Simulation summary

Task: estimate the r2SCAN meta-GGA result for Ni48Co29B12Fe11 glass (remark: a learned potential made the glass).
Answer: density 8.47 g/cm³

Task: estimate the r2SCAN meta-GGA result for Fe5Si (space group P-3m1).
Answer: density 7.42 g/cm³, energy above competing phases 1 meV/atom, cohesive energy 4.82 eV/atom and states at Fermi level 0.64 per eV per atom

Q: What does r2SCAN+rVV10 give for LaGeNbSe5 (space group Pnma)?
A: The density is 5.86 g/cm³, the energy above competing phases is 56 meV/atom and the cohesive energy is 4.73 eV/atom.

Task: estimate the r2SCAN meta-GGA result for ScPd3Sn (space group Pnma).
Answer: density 9.50 g/cm³, energy above competing phases 2 meV/atom, cohesive energy 4.73 eV/atom and states at Fermi level 0.42 per eV per atom